Simulation summary

Compound	Symmetry	Case	Method	Remark	Result	experimental value
SnTl2S3	C2/m	-	vdW-DF3-opt2	-	heat of formation -0.43 eV per atom	-
amorphous Se65Te20Ge15	-	-	r2SCAN	a learned potential made the glass	static relative permittivity 13.453	-
InGa4As5	I-4m2	-	GFN1-xTB (tight binding)	-	volume per atom 24.3 Å³/atom	-
CoMg2La2	P4/mmm	-	r2SCAN	-	mean Bader charge on lanthanum atoms 0.89 e; mean Bader charge on magnesium atoms 0.25 e; mean Bader charge on cobalt atoms -2.28 e	-
MnTi3S8	R-3m	-	r2SCAN+rVV10	-	Mn-3d N(E_F) per eV per Mn atom 0.031; Ti-3d N(E_F) per eV per Ti atom 0.037; S-3p N(E_F) per eV per S atom 0.012	-
Pu3CoRb2O12	R-3m	-	r2SCAN	-	total m_s (with SOC) 2.84 μB per formula unit	-
Ga2ZnPtLa	Imm2	-	r2SCAN	-	d_NN(Pt–Ga) 2.48 angstrom; d_NN(Pt–Zn) 2.56 angstrom; d_NN(La–Ga) 3.26 angstrom	-
B2 ZrRu	Pm-3m	-	r2SCAN	-	Im ε_inter at ħω = 3 eV 20; Im ε_inter at ħω = 5 eV 14	-
Sc2Ir3Al9	Cmcm	-	r2SCAN	-	free-carrier plasma frequency 3.38 eV; root mean square (RMS) electron velocity on the Fermi surface 4.59 ×10⁵ m/s; bulk resistivity × electron mean free path 21.2 ×10⁻¹⁶ Ω m²; lowest plasma frequency ω_p 2.47 eV; maximum plasma energy ħω_p 3.82 eV; ρλ along the most favorable axis 17.0 ×10⁻¹⁶ Ω m²	-
C15H10AgN5O4	P21	(001)-oriented surface, terminated by H (out of CH) over H, C, C (out of CH) and H, from the bulk band edges	r2SCAN+rVV10	-	valence band maximum below the vacuum level 5.06 eV	-
GaY3S6	Cmc21	substitutional silicon on the gallium site (Si_Ga)	r2SCAN with HSE06 band edges	-	(+/−) transition level above the valence band 2.71 eV; (+/−) transition level below the conduction band 0.38 eV	-
NiZr5	P4/mmm	-	r2SCAN	-	Im ε_inter at ħω = 3 eV 14; Im ε_inter at ħω = 5 eV 8.7	-
AgPt2Ta	I4/mmm	-	PBEsol	without LO-TO splitting	highest optical phonon frequency at Γ 190 cm-1	-
Ga3Co5	Cmmm	-	PBEsol	-	volume per atom 11.4 Å³/atom	-
h-RuScSi	-	-	r2SCAN	-	principal component of the electric field gradient at the scandium site -1.15 ×10²¹ V/m²; asymmetry parameter of the electric field gradient at Sc 0.82; Sc quadrupolar coupling constant C_Q (absolute value) 6.11 MHz; highest NQR transition frequency for Sc 1.21 MHz; principal component of the electric field gradient at the ruthenium site 8.22 ×10²¹ V/m²; asymmetry parameter of the electric field gradient at Ru 0.36	-
PtCo2S4	Fd-3m	-	r2SCAN	-	asymmetry parameter of the electric field gradient at S 0.00; S quadrupolar coupling constant C_Q (absolute value) 8.46 MHz; highest NQR transition frequency for S 4.23 MHz	-
rhombohedral boron carbide	-	-	PBE+D3	-	G (polycrystalline average) 178 GPa; polycrystalline Young's modulus E 426 GPa; polycrystalline Poisson's ratio ν 0.194; elastic stiffness constant C11 509 GPa; elastic stiffness constant C12 121 GPa; elastic stiffness constant C13 74.6 GPa	shear modulus = 186 GPa (300 K), Young's modulus = 450 GPa, Poisson's ratio = 0.17 (298 K)
Zr2ON2	P1	-	r2SCAN	-	maximum thickness-shear electromechanical coupling coefficient k² 0.1 %; highest e_31,f under substrate clamping 0.19 C/m2; highest figure of merit for piezoelectric energy harvesting 0.14 GPa	-
WNb3Se2S6	Imm2	-	r2SCAN+rVV10	-	elastic constant C11 194 GPa; elastic constant C12 9.9 GPa; elastic constant C13 57.9 GPa; elastic constant C22 44.0 GPa; elastic constant C23 10.9 GPa; elastic constant C33 195 GPa	-
Mo5NbZr2	C2/m	-	HSE06	-	computed E_gap 0.00 eV	-
Rh6SrSe8	R-3	-	r2SCAN	-	Sr-4d N(E_F) per eV per Sr atom 0.094; Rh-4d N(E_F) per eV per Rh atom 0.65; Se-4p N(E_F) per eV per Se atom 0.29	-
c-boron nitride	-	substitutional sulfur on the nitrogen site paired with substitutional silicon on the boron site (S_N–Si_B)	r2SCAN	-	pair binding energy for S_N⁺ + Si_B⁺ ⇌ (S_N-Si_B)²⁺ (> 0 is attractive) -2.11 eV; pair binding energy for S_N⁺ + Si_B⁰ ⇌ (S_N-Si_B)⁺ (> 0 is attractive) -0.57 eV; pair binding energy for S_N⁺ + Si_B⁻ ⇌ (S_N-Si_B)⁰ (> 0 is attractive) 0.39 eV	-
ScTlF4	C2/c	-	r2SCAN	-	effective hole mass along a direction tilted 4° from the c axis 1.1 mₑ; m_h* along b 3.2 mₑ; hole mass 4° off the bc-plane normal 7.8 mₑ	-
Sc3CoGa5	Amm2	-	r2SCAN	-	d_NN(Co–Ga) 2.41 angstrom; closest Ga–Ga contact distance 2.60 angstrom; d_NN(Sc–Ga) 2.76 angstrom	-
1T-palladium diselenide	P-3m1	+1.2% [0001]/[1-100] shear strain	AM05	-	DOS within ~0.2 eV of E_F 0.415 states/eV per atom; average v_F 5.709 10⁵ m/s; E_strained − E_unstrained 0.193 meV per atom; shear stress 0.280 GPa	-
Al4N3P	P-43m	-	vdW-DF-cx	-	modulus of rigidity (Hill average) 79.62 GPa; Young's modulus (Voigt–Reuss–Hill average) 202.4 GPa; elastic stiffness constant C11 211.5 GPa; elastic stiffness constant C12 115.0 GPa; elastic stiffness constant C44 111.3 GPa; Poisson's ratio from the Hill-averaged bulk and shear moduli 0.271	-
Cu2InAlSe3S	P1	(100) surface	r2SCAN	-	surface energy σ 0.44 J m-2	-
ZnRhCa4	C2/c	-	r2SCAN	-	volume per atom 29.2 Å³/atom	-
In2CuLiS4	I-4	-	r2SCAN shifted to the HSE06 gap	-	computed onset–gap separation (E_onset − E_gap) 0.02 eV; photon energy hν at the 10 per micron onset of direct absorption 3.09 eV; linear absorption coefficient (direct transitions, 589 nm) 2.8 per μm; ideal solar cell efficiency for a 0.5 μm thick absorber with direct absorption only 21.9 %	-
MgB2O4	Pbcn	-	r2SCAN	-	per-axis rms displacement of Mg atoms from equilibrium at 0 K 0.057 angstrom; per-axis rms displacement of B atoms from equilibrium at 0 K 0.054 angstrom; per-axis rms displacement of O atoms from equilibrium at 0 K 0.058 angstrom	-
monoclinic lanthanum oxyorthosilicate	-	-	r2SCAN shifted to the HSE06 gap	-	photon energy hν at the 1 per micron onset of direct absorption 6.27 eV; computed onset–gap separation (E_onset − E_gap) 0.18 eV; photon energy hν at the 10 per micron onset of direct absorption 6.71 eV; linear absorption coefficient (direct transitions, 589 nm) 0.00 per μm; ideal solar cell efficiency for a 0.5 μm thick absorber with direct absorption only 0.0 %	-
InZn	P63/mmc	-	r2SCAN	-	reflectance at a wavelength of 450 nm 86 %; reflectance at a wavelength of 550 nm 86 %; reflectance at a wavelength of 633 nm 86 %; reflectance at a wavelength of 650 nm 86 %	-